Simulation summary

GaMg2(10-10) surface (R32), 4.6 Å thick film / AM05 / work function 3.32 eV